Simulation summary

compound, space group, method, result
Mo₆RuAlC₄, #187, PET-MAD-S 1.6 (machine-learned potential), cell volume V 145.7 Å³; number of atoms in the cell 12
Cd₂ZnSeTe₂, #44, LDA, cell volume V (Z = 2) 352.0 Å³; volume per atom 29.34 Å³
ferroelectric LiTaO3, R3c, PBEsol, cell volume V (hexagonal axes) 315.8 Å³; number of atoms in the cell 30
CO2, Pna21, r2SCAN, unit cell volume 90.76 Å³; number of formula units Z 4
SrCaO₂, #123, PET-MAD-S 1.6 (machine-learned potential), conventional cell volume 62.65 Å³; number of atoms in the cell 4
Li2LuON, P3m1, r2SCAN, volume of the conventional unit cell 52.35 Å³; number of formula units Z 1
Ta₂WC₃, #164, r2SCAN, cell volume (6 atoms) 65.10 Å³
Ba₂PdAu, #11, r2SCAN, cell volume V 257.5 Å³; number of atoms in the cell 8
Sr₂NiPdO₅, #36, r2SCAN+U, volume of the unit cell 478.4 Å³; number of atoms in the cell 36
La₂MoN₃, #12, r2SCAN, unit cell volume (24 atoms) 374.2 Å³; volume per atom 15.59 Å³
Y₃Au₂Al₇, #166, r2SCAN, "cell volume (hexagonal axes, Z = 3) 693.4 Å³"
AcRhSb, #62, r2SCAN, unit cell volume (Z = 4) 302.9 Å³; volume per atom 25.24 Å³